formula, symmetry, functional, result
monoclinic Co2Pt3Ni4, C2/m, EAM (force field), unit-cell volume (Z = 2) 215.0 Å³; volume per atom 11.94 Å³
cubic CdPb3Se4, Pm-3m, DFT-r2SCAN, unit-cell volume 223.6 Å³; number of atoms in the cell 8; volume per atom 27.94 Å³
tetragonal TaZn, P4/mmm, DFT-r2SCAN, unit-cell volume (2 atoms) 31.51 Å³; volume per atom 15.75 Å³
rhombohedral ScGaN2, R-3m, PET-OMAD-S (machine-learned potential), unit-cell volume (hexagonal axes) 123.4 Å³; number of formula units Z 3
YTaO4, P21, MACE-MPA-0 (machine-learned potential), unit-cell volume (12 atoms) 147.6 Å³
hexagonal BaVS3, P63/mmc, PET-OMat-S (machine-learned potential), unit-cell volume 224.4 Å³; number of atoms in the cell 10; volume per atom 22.44 Å³
CoAg3Cu2Sn6, P-3m1, DFT-r2SCAN, unit-cell volume 244.4 Å³; number of atoms in the cell 12; volume per atom 20.37 Å³
CrPd2Cu, P4/mmm, DFT-r2SCAN, unit-cell volume 55.96 Å³; number of atoms in the cell 4
NaMg3N, P63/mmc, r2SCAN+rVV10, unit-cell volume (10 atoms) 196.3 Å³; volume per atom 19.63 Å³
cubic Pt7Ag, Fm-3m, GFN1-xTB (tight binding), unit-cell volume 552.4 Å³; number of atoms in the cell 32
In2AsP, P4/mmm, GFN1-xTB (tight binding), unit-cell volume 78.64 Å³; number of formula units Z 1
CsCl-type NiAl, -, EAM (force field), unit-cell volume (Z = 1) 26.65 Å³